DFT results

CsCNS [Pbcm] by CHGNet 0.3.0 (machine-learned potential) → cell volume V 454.4 Å³, number of atoms in the cell 16, volume per atom 28.40 Å³
GaInO<sub>3</sub> [R32] by SevenNet-0 (machine-learned potential) → conventional cell volume (hexagonal axes, Z = 6) 348.6 Å³
BaCaTi<sub>2</sub>O<sub>6</sub> [Fm-3m] by MACE-MPA-0+D3(BJ) (machine-learned potential) → unit cell volume (40 atoms) 489.3 Å³
TiPdGe [Pnma] by PET-OMat-S (machine-learned potential) → unit cell volume (Z = 4) 189.2 Å³
HgTh<sub>2</sub>N<sub>2</sub>Te<sub>2</sub> [P4<sub>2</sub>/nmc] by DFT-HSE06 → cell volume 345.4 Å³, number of formula units Z 2
AuHgPb<sub>8</sub> [C222] by r²SCAN+rVV10 → volume of the conventional unit cell 584.8 Å³, number of atoms in the cell 20
Mo<sub>2</sub>C [P-31m] by PET-OMAD-S (machine-learned potential) → volume of the unit cell 109.9 Å³, number of formula units Z 3
La3B2C2N2 [C2/m] by DFT-PBEsol → cell volume V 275.2 Å³, number of atoms in the cell 18, volume per atom 15.29 Å³
CrCo<sub>8</sub> [I4/mmm] by DFT-PBEsol (remark: doubtful) → volume of the conventional unit cell 185.7 Å³, number of formula units Z 2, volume per atom 10.32 Å³
Si [Ia-3] by Tersoff (force field) → conventional cell volume (16 atoms) 293.3 Å³
Pt5Se4 [P21/c] by r²SCANh → unit cell volume 334.4 Å³, number of formula units Z 2, volume per atom 18.58 Å³
CsVI<sub>6</sub> [C2/m] by DFT-r2SCAN (remark: doubtful: it relaxed to a cell whose proportions differ from the given one's by over 8%) → conventional cell volume 698.4 Å³, number of atoms in the cell 16